Computed values

Compound & Space group & Functional & Remark & Total magnetic moment per formula unit [μB] \\
\hline
CoO$_{8}$Ta$_{2}$Zr & P2 & r2SCAN meta-GGA & another spin order may be lower & 3.0 \\
F$_{6}$NS$_{2}$Sb & C2/m & r2SCAN+rVV10 & - & 0.00 \\
Al2TeS4 & I4/m & HSE06+D3 & - & 0.00 \\
Cu$_{2}$Ga$_{2}$O$_{5}$ & R3m & HSE06 hybrid DFT & another spin order may be lower & 2.00 \\
Ca$_{2}$OTe & P4/nmm & r2SCAN meta-GGA & - & 0.00 \\
Ba2InSbO6 & Fm-3m & DFT (PBE) & - & 0.00 \\
RbEuSe2 & R-3m & r2SCAN meta-GGA & another spin order may be lower & 6.00 \\
MnPb$_{4}$Se$_{2}$Te$_{3}$ & I4mm & HSE06 hybrid DFT & not the ground state & 5.0 \\
BiFeNbO$_{6}$Sr & R3 & rSCAN & another spin order may be lower & 4.0 \\
trizinc divanadate & R$\bar{3}$m & r2SCAN meta-GGA & - & 0.00 \\
GeLi$_{2}$Pd & F$\bar{4}$3m & DFT (PBEsol) & - & 0.00 \\
SmIr2Si2 & I4/mmm & HSE06 hybrid DFT & other calculations of this phase find no net moment & 5.93 \\
O$_{3}$TiV & R3c & r2SCAN+rVV10 & - & 0.00 \\
dibismuth triselenide & P2$_{1}$/c & r2SCAN+D4 & - & 0.00 \\
FeNiO$_{5}$S & C2/c & r2SCAN+U & - & 0.00 \\
AsP$_{2}$Sc$_{4}$ & I$\bar{4}$2d & r2SCAN meta-GGA & - & 0.00 \\
NPdY$_{3}$ & Cmcm & r2SCAN meta-GGA & - & 0.57 \\
COTm$_{2}$ & C2/c & r2SCAN meta-GGA & 4f moments left out & 0.00 \\
AsLiO$_{4}$Sr & Pna2$_{1}$ & r2SCAN meta-GGA & - & 0.00 \\
F$_{9}$InMnZr & P3m1 & r2SCAN meta-GGA & - & 0.00 \\
BaPbSnTeSe2 & Cm & r2SCAN+rVV10 & - & 0.00 \\
CdNi$_{4}$Pu & F$\bar{4}$3m & r2SCAN meta-GGA & - & 0.42 \\
Br$_{5}$NiRb$_{2}$ & I4mm & MS1 & - & 1.00 \\
AgBaK & Cmcm & DFT (PBE) & - & 0.00 \\